Calculated properties

Yb2Si2O7 (C2/m) | r²SCAN | unit-cell volume 278.3 Å³ | number of atoms in the cell 22